First-principles data

SrAu5Zn [I-4m2]
functional: r2SCAN meta-GGA
calculated density: 13.74 g/cm3
E$_{hull}$ (compound itself excluded from the hull): 16 meV/atom
cohesive energy: 3.36 eV atom⁻¹
electronic density of states at the Fermi level N(E$_F$): 0.32 per eV per atom

BaLa5ZnS5 [P4/nmm]
functional: r2SCAN meta-GGA
calculated density: 5.34 g/cm3
E$_{hull}$ (compound itself excluded from the hull): 55 meV/atom
cohesive energy: 5.19 eV atom⁻¹
electronic density of states at the Fermi level N(E$_F$): 0.39 per eV per atom

Li$_2$Si$_2$O$_5$ (lithium disilicate) [#37]
functional: r2SCAN meta-GGA
calculated density: 2.46 g/cm3
E$_{hull}$ (compound itself excluded from the hull): -2 meV/atom
cohesive energy: 5.80 eV atom⁻¹
experiment: density 2.454 g/cm³ (orthorhombic)

YO [P4/nmm]
functional: r2SCAN+rVV10
calculated density: 4.14 g/cm3
E$_{hull}$ (compound itself excluded from the hull): 56 meV/atom
cohesive energy: 6.81 eV atom⁻¹
electronic density of states at the Fermi level N(E$_F$): 0.34 per eV per atom

SiC$_3$ [#12]
functional: r2SCAN meta-GGA
calculated density: 1.60 g/cm3
E$_{hull}$ (compound itself excluded from the hull): 807 meV/atom
cohesive energy: 6.22 eV atom⁻¹

zirconium titanium carbide (Zr$_4$TiC$_5$) [#166]
functional: DFT (PBEsol)
calculated density: 6.45 g/cm3
E$_{hull}$ (compound itself excluded from the hull): 37 meV/atom
electronic density of states at the Fermi level N(E$_F$): 0.15 per eV per atom

Ca-Ag-Sn compound Ca$_2$AgSn [#225]
functional: r2SCAN meta-GGA
remark: elastically unstable
calculated density: 4.81 g/cm3

LaP$_3$O$_9$·3H$_2$O [#174]
functional: r2SCAN+rVV10
calculated density: 3.05 g/cm3
E$_{hull}$ (compound itself excluded from the hull): 34 meV/atom
cohesive energy: 4.94 eV atom⁻¹

FeB-type YCu [#62]
functional: r2SCAN+rVV10
calculated density: 5.97 g/cm3
E$_{hull}$ (compound itself excluded from the hull): -38 meV/atom
cohesive energy: 4.47 eV atom⁻¹
electronic density of states at the Fermi level N(E$_F$): 0.60 per eV per atom

Au1 Pd2 Te6 [C2/m]
functional: rev-vdW-DF2
calculated density: 8.61 g/cm3
E$_{hull}$ (compound itself excluded from the hull): 7 meV/atom
electronic density of states at the Fermi level N(E$_F$): 0.60 per eV per atom

scandium tin phosphide (Sc$_5$Sn$_3$P) [#193]
functional: r2SCAN meta-GGA
calculated density: 5.14 g/cm3

Ti2W3N5 [Ama2]
functional: r2SCAN meta-GGA
calculated density: 12.10 g/cm3
cohesive energy: 6.77 eV atom⁻¹
electronic density of states at the Fermi level N(E$_F$): 0.22 per eV per atom

Y2SbO5 [P-1]
functional: r2SCAN+rVV10
calculated density: 5.82 g/cm3
E$_{hull}$ (compound itself excluded from the hull): 53 meV/atom
cohesive energy: 6.31 eV atom⁻¹

(Al$_2$O$_3$)$_{0.439}$(ZrO$_2$)$_{0.317}$(HfO$_2$)$_{0.158}$(SiO$_2$)$_{0.086}$ glass
functional: r2SCAN+rVV10
remark: a learned potential made the glass
mass density (ρ): 4.634 g/cm3
modulus of elasticity: 151.027 GPa
average coordination number of the cations: 5.203
average bond length: 1.935 Å
ΔE$_{form}$: -3.366 eV atom⁻¹

Mg-Zr-Ag compound Mg$_2$Zr$_3$Ag$_2$ [#65]
functional: r2SCAN meta-GGA
calculated density: 5.96 g/cm3

magnesium cadmium bromide (MgCdBr$_4$) [#166]
functional: r2SCAN+rVV10
calculated density: 4.56 g/cm3
E$_{hull}$ (compound itself excluded from the hull): 5 meV/atom
cohesive energy: 2.89 eV atom⁻¹